When elpasolite Cs2KGaF6 is calculated with r²SCAN, the r²SCAN bandgap excluding SOC is 7.36 eV. We ran PET-OMAD-S (machine-learned potential) on Nb4Ga3 (space group P6/mmm, #191) (remark: without LO-TO splitting) and found that its top zone-centre optical mode is 283 1/cm.